Simulation summary

r²SCAN+rVV10 predicts that monoclinic Sn2TeS3 (space group C2/m) has an elastic constant (C11) of 24.9 GPa, an elastic constant (C12) of 12.1 GPa, an elastic constant (C13) of 12.5 GPa, an elastic constant (C22) of 114 GPa, an elastic constant (C23) of 31.4 GPa and an elastic constant (C33) of 113 GPa.
r²SCAN predicts that AgMgVO4 (space group I-4) has an elastic constant (C16) of 0.9 GPa.
r²SCAN predicts that orthorhombic Pd4AuGa (space group Cmmm) has an elastic constant (C44) of 74.4 GPa, an elastic constant (C55) of 31.8 GPa and an elastic constant (C66) of 79.2 GPa.
r²SCAN+rVV10 gives monoclinic GaHf2Te4 (space group C2/m) an elastic constant (C44) of 26.3 GPa, an elastic constant (C55) of 18.8 GPa, an elastic constant (C66) of 20.4 GPa, an elastic constant (C15) of -1.9 GPa, an elastic constant (C25) of -2.6 GPa and an elastic constant (C35) of -9.3 GPa.
r²SCAN predicts that triclinic In11Sb3O24 (space group P1) has an elastic constant (C44) of 50.8 GPa, an elastic constant (C55) of 64.0 GPa, an elastic constant (C66) of 59.8 GPa, an elastic constant (C14) of -1.9 GPa, an elastic constant (C15) of -16.4 GPa and an elastic constant (C16) of 2.9 GPa.
r²SCAN predicts that orthorhombic SrLa2O4 (space group Pnma) has an elastic constant (C11) of 99.2 GPa, an elastic constant (C12) of 76.2 GPa, an elastic constant (C13) of 40.3 GPa, an elastic constant (C22) of 211 GPa, an elastic constant (C23) of 77.3 GPa and an elastic constant (C33) of 142 GPa.
r²SCAN gives Rb2Ca2Si3O9 (space group Pc) an elastic constant (C46) of 3.9 GPa.
r²SCAN+rVV10 gives C4H4MnN8O2 (space group P21/c) an elastic constant (C44) of 8.0 GPa, an elastic constant (C55) of 7.9 GPa, an elastic constant (C66) of 7.1 GPa, an elastic constant (C15) of 5.4 GPa, an elastic constant (C25) of -6.2 GPa and an elastic constant (C35) of 9.1 GPa.
r²SCAN gives CrHf3Se6 (space group R-3) an elastic constant (C15) of 5.0 GPa.
r²SCAN gives orthorhombic ScNi2B4 (space group Immm) an elastic constant (C11) of 486 GPa, an elastic constant (C12) of 102 GPa, an elastic constant (C13) of 99.2 GPa, an elastic constant (C22) of 363 GPa, an elastic constant (C23) of 118 GPa and an elastic constant (C33) of 528 GPa.
r²SCAN predicts that RbAlAs2O7 (space group P-1) has an elastic constant (C45) of -2.7 GPa, an elastic constant (C46) of -0.1 GPa and an elastic constant (C56) of -1.7 GPa.
r²SCAN+rVV10 predicts that Y3In3TiTe8 (space group R-3m) has an elastic constant (C11) of 63.4 GPa, an elastic constant (C12) of 15.1 GPa, an elastic constant (C13) of 17.7 GPa, an elastic constant (C33) of 49.5 GPa, an elastic constant (C44) of 28.3 GPa and an elastic constant (C14) of -10.7 GPa.
r²SCAN predicts that rhombohedral Y3Mg2CrS8 (space group R-3m) has an elastic constant (C11) of 111 GPa, an elastic constant (C12) of 52.0 GPa, an elastic constant (C13) of 44.0 GPa, an elastic constant (C33) of 115 GPa, an elastic constant (C44) of 23.2 GPa and an elastic constant (C14) of 6.7 GPa.
r²SCAN predicts that orthorhombic Ca2PtZn (space group Amm2) has an elastic constant (C11) of 82.2 GPa, an elastic constant (C12) of 35.0 GPa, an elastic constant (C13) of 38.1 GPa, an elastic constant (C22) of 64.6 GPa, an elastic constant (C23) of 35.3 GPa and an elastic constant (C33) of 78.3 GPa.
r²SCAN+U predicts that tetragonal YMnO4 (space group I41/amd) has an elastic constant (C11) of 227 GPa, an elastic constant (C12) of 53.7 GPa, an elastic constant (C13) of 90.5 GPa, an elastic constant (C33) of 332 GPa, an elastic constant (C44) of 52.7 GPa and an elastic constant (C66) of 16.2 GPa.
r²SCAN predicts that orthorhombic V3CrAl2 (space group Cmmm) has an elastic constant (C11) of 185 GPa, an elastic constant (C12) of 77.0 GPa, an elastic constant (C13) of 81.8 GPa, an elastic constant (C22) of 149 GPa, an elastic constant (C23) of 69.1 GPa and an elastic constant (C33) of 179 GPa.